MS2 gives SnSi5N8 [Pm] a cell volume V of 157.4 Å³ and a number of formula units Z of 1. MS-B86bl predicts that orthorhombic AlNb [Cmmm] has a unit cell volume (4 atoms) of 66.93 Å³. RPBE predicts that cubic BiNaLi2 [Fm-3m] has a cell volume V of 358.3 Å³, a number of atoms in the cell of 16 and a volume per atom of 22.39 Å³. r2SCAN+rVV10 predicts that trigonal Tl2C15F2 [P321] has a cell volume of 466.3 Å³ and a number of atoms in the cell of 38. SG4 predicts that Lu [P63/mmc] has a volume of the conventional unit cell (2 atoms) of 56.19 Å³. rev-vdW-DF2 gives monoclinic Te2Br6 [C2/m] a unit cell volume of 570.7 Å³ and a number of atoms in the cell of 16. PET-OMat-S+D3(BJ) (machine-learned potential) gives hexagonal indium monosulfide (InS) [P63/mmc] a unit cell volume of 207.0 Å³ and a number of atoms in the cell of 8. r2SCAN+rVV10 predicts that monoclinic Bi2Pt2Sr [P21/m] has a volume of the conventional unit cell (Z = 2) of 251.9 Å³. LAK gives Zn3Si7P6 [I-43m] a unit cell volume of 1264 Å³ and a number of atoms in the cell of 64. PBE+U predicts that cubic ordered ZnTe0.75Se0.25 [P-43m] has a volume of the unit cell (8 atoms) of 225.6 Å³ and a volume per atom of 28.20 Å³. r²SCAN gives orthorhombic calcium niobium oxynitride (CaNbO2N) [Pmc21] a unit cell volume of 247.6 Å³ and a number of atoms in the cell of 20. PBEsol predicts that tetragonal ordered SnSi1.5Ge0.5C2 [I-4m2] has a cell volume (20 atoms) of 284.4 Å³. rVV10 gives ZnCoS2 [P-4m2] a volume of the unit cell (Z = 1) of 76.41 Å³ and a volume per atom of 19.10 Å³. vdW-DF-cx gives chalcopyrite copper aluminum sulfide a cell volume (Z = 4) of 297.8 Å³ and a volume per atom of 18.61 Å³. PBEsol predicts that ZnSiAs2 [R3m] has a volume of the conventional unit cell (hexagonal axes) of 258.7 Å³ and a number of formula units Z of 3. vdW-DF3-opt1 gives monoclinic germanium ditelluride (GeTe2) [P21/c] a unit cell volume (12 atoms) of 368.7 Å³. PBEsol gives Fe2CoNi5 [Pmmm] a unit cell volume (Z = 1) of 84.76 Å³ and a volume per atom of 10.60 Å³. PBEsol gives orthorhombic CuCd2O3 [Immm] a unit cell volume (Z = 2) of 144.2 Å³. r²SCAN predicts that monoclinic IrMgLa2O6 [P21/c] has a unit-cell volume of 248.8 Å³ and a number of formula units Z of 2. r2SCAN+U+rVV10 predicts that cubic VNaRb2Cl6 [Fm-3m] has a volume of the unit cell of 1033 Å³, a number of formula units Z of 4 and a volume per atom of 25.82 Å³. HSE06 gives orthorhombic In4TlI5 [Immm] a conventional cell volume of 875.3 Å³ and a number of atoms in the cell of 20. SevenNet-l3i5+D3(BJ) (machine-learned potential) predicts that monoclinic BiSb5Se2Te7 [Cm] has a volume of the unit cell (30 atoms) of 919.8 Å³. SevenNet-0+D3(BJ) (machine-learned potential) gives monoclinic ordered Mg0.25Hg0.75S [Pm] a unit-cell volume (8 atoms) of 200.6 Å³. SevenNet-l3i5+D3(BJ) (machine-learned potential) gives Ba3Mg2Cu2Sb4 [P-3m1] a cell volume (Z = 1) of 326.2 Å³.